Computed values

We ran DFT-LDA on Na2CdGeSe2S2 in C2 (remark: doubtful: it includes the strain energy of another functional's geometry) and found that its mixing energy relative to Na2CdGeSe4 and Na2CdGeS4 in the I-42m structure is 4.067 meV/atom.